First-principles data

Measurements on Au0.5Pt0.5 (alloy) find a resistivity of 43.5 μΩ cm (quenched single-phase solid solution, approximate maximum near 50% Au). rhombohedral PtAu (R$\bar{3}$m, No. 166) was studied in DFT (PBEsol), where its bulk resistivity at room temperature equals 3.9 uOhm cm.
tetragonal Mg$_2$Pt (I4/mcm, No. 140) was studied in DFT (PBEsol), where its bulk resistivity at room temperature equals 8.2 uOhm cm.
Experimentally, unstrained Ta (Im-3m) has a resistivity of 12.4 μΩ cm (bulk). Within DFT (PBEsol), body-centered cubic Ta (+1.5% biaxial (001) strain at constant perpendicular cell length) is found to have a bulk resistivity at room temperature of 14.1 uOhm cm.
Within DFT (PBEsol), RhCuAl2 (Fm-3m) (remark: doubtful) is found to have a bulk resistivity at room temperature of 11.8 uOhm cm.
Within DFT (PBEsol), tetragonal HfScN$_2$ (P4/nmm, No. 129) (superlattice, 2/2 stacking) is found to have a bulk resistivity at room temperature of 11.2 uOhm cm.
Within r2SCAN meta-GGA, hexagonal WCoP$_2$ (P6$_3$/mmc, No. 194) is found to have a bulk resistivity at room temperature of 26.2 uOhm cm.
Within r2SCAN meta-GGA, tetragonal LaIrSiH (P4/nmm, No. 129) is found to have a bulk resistivity at room temperature of 43.1 uOhm cm.
tetragonal NiCuAl$_2$Si$_2$ (P$\bar{4}$m2, No. 115) was studied in r2SCAN meta-GGA, where its bulk resistivity at room temperature equals 5.4 uOhm cm.